DFT results

- monoclinic C₂₁H₁₂OSe₂ (space group No. 13): HSE06+D3(BJ) effective mass of electrons 3.04 mₑ
- Be2SeS (space group P-4m2), (100) surface: DFT (r2SCAN) E_surf 0.61 J/m2
- amorphous 69.3HfO₂·30.7Al₂O₃: r2SCAN+rVV10 (remark: a learned potential made the glass) mass density 7.03 g/cm3
- triclinic Ta₁₄S₂₉ (space group No. 1): r2SCAN+rVV10 layer exfoliation energy 18.6 meV/Å²
- orthorhombic LaBiAl₂O₆ (space group No. 44), -3% uniaxial strain along [100]: hybrid DFT (HSE06) lowest q = 0 optical phonon frequency ν_opt (minus sign if imaginary) 67.40 cm⁻¹
- tetragonal AlGaAs₂(001) [zincblende (100)] on cubic AlAs(100), lattice match 2: r2SCAN+rVV10 shortest interfacial contact distance 2.45 Å, interfacial dipole -0.02 eV
- tetragonal ZnBeTe₂ (space group No. 115): AMSET without the carriers' screening of phonons (r2SCAN's bands fitted to HSE06's, with spin-orbit coupling) AMSET-calculated electron mobility μe at 300 K 207 cm² V⁻¹ s⁻¹, maximum n-type power factor at 300 K (AMSET) 3.8 μW/(cm K²), thermoelectric power from AMSET for 10¹⁹ electrons/cm³ at 300 K -164 uV/K, peak dimensionless figure of merit for electron carriers at 300 K with an assumed phonon thermal conductivity κph 0.11, electron mobility μe at 300 K along the second-highest-mobility axis (AMSET) 168 cm² V⁻¹ s⁻¹, electron POP scattering rate at 300 K (undoped crystal) 24.2 per ps
- P42/mnm FeGa3(111) on P63/mmc MoSe2(0001): r2SCAN+rVV10 with HSE06 band edges valence-band offset (film minus the substrate) 0.349 eV, conduction-band offset (film minus the substrate) -0.131 eV
- tetragonal KNaNdNbO₅ (space group No. 129): DFT (r2SCAN) electronic contribution to the dielectric constant 3.37, ε_ion 9.56, optical refractive index 1.84, birefringence δ 0.059, normal-incidence reflectance below the band gap 0.087, αel 14.3 Å³ per formula unit
- BaFe2C2 (space group I4/mmm), -3% biaxial strain in the (001) plane: DFT (r2SCAN) mean atomic volume 13.3 Å^3/atom
- hexagonal In₂TeSe (space group No. 187), missing Se atom (VSe): r2SCAN+rVV10 with HSE06 band edges N_unpaired (q = 0) 0.00, N_unpaired (q = -1) 1
- CaCd2F6 (space group P42/mnm): DFT (r2SCAN) n-type DOS effective mass 0.53 mₑ, effective density of states in the conduction band at 300 K 9.8e+18 cm^-3, energy separation to the next conduction band 1.27 eV, hole effective mass 3.3 mₑ, valence band DOS mass 11 mₑ, hole effective density of states (Nv) at 300 K 9.7e+20 cm^-3
- orthorhombic CH₃Cl (space group No. 36), at 3 GPa: r2SCAN+D3(BJ) calculated lowest direct bandgap 6.337 eV
- largely disordered PbRh on amorphous ZrO2 with 4.5 O/nm² between them: DFT (r2SCAN) (remark: a learned potential made the glass; this method failed its lab check) effective work function 5.112 eV
- hexagonal Na₃Pd₃In₂ (space group No. 189): DFT (r2SCAN) reflectance at 450 nm 53 %, reflectance at 550 nm 50 %, reflectance at 633 nm 48 %, reflectance at 650 nm 47 %
- Fe3Co5 (space group P4/mmm): DFT (r2SCAN) ⟨q_Bader⟩(Fe) 0.26 e, ⟨q_Bader⟩(Co) -0.16 e